First-principles data

compound & symmetry & system & method & remark & result \\
\hline
Ni3In & P63/mmc & (10-10) surface, ending in In over Ni & r2SCAN & - & surface energy γ 1.40 J/m2 \\
C$_{10}$H$_{17}$N$_3$O$_5$S & P2$_1$ & - & r2SCAN+rVV10 shifted to the HSE06 gap & - & refractive index at 589 nm in a direction 43° from the a axis 1.80; n$_b$(589 nm) 1.89; 589 nm refractive index for polarization 35° off the c-axis 2.16 \\
Sn$_2$BiSbSe$_2$S$_3$ & Cm & - & r2SCAN & - & spectral reflectance at 589 nm 47.97 %; refractive index at 589 nm 3.993; k (589 nm) 2.401; refractive index at 193 nm 1.077; k (193 nm) 1.586 \\
Cd$_2$GeAs$_4$ & Pnma & - & HSE06 with spin–orbit coupling & - & S$_{undoped}$(600 K) -318 μV K⁻¹; S$_{undoped}$(900 K) -207 μV K⁻¹ \\
Ca$_2$BAsN$_4$ & I$\bar{4}$ & (1 0 1)-oriented surface & r2SCAN & may be polar & surface energy γ 0.99 J/m2 \\
intermetallic SrRhGa$_3$ & I4mm & - & r2SCAN & - & real permittivity ε′ at 633 nm -15; imaginary part of the dielectric function at 633 nm 13 \\
Fr2 Te4 U1 & I4/mmm, #139 & - & r2SCAN+rVV10 & - & nearest-neighbour U–Te distance 2.88 Å; nearest-neighbour Fr–Te distance 3.92 Å \\
intermetallic Sr$_2$MgAg$_2$ & P4/mbm & - & r2SCAN & - & avg. Bader charge (Sr) 1.29 e; avg. Bader charge (Mg) 0.37 e; avg. Bader charge (Ag) -1.48 e \\